We ran DFT (r2SCAN) on RhIn deposited on GaN(0001) and found that its interface energy is 1.66 J/m².
When Mg on AlAs(110) is calculated with DFT (r2SCAN), the interface energy is 0.03 J/m².
We ran DFT (r2SCAN) on Ti5Si3 deposited on ZnTe(110) and found that its interface energy is 0.94 J/m².
When Nb2Se3 deposited on AlN(0001) is calculated with DFT (r2SCAN), the interface energy is 1.73 J/m².
When Zr3In on Ge(001) is calculated with DFT (r2SCAN), the interface energy is -0.42 J/m².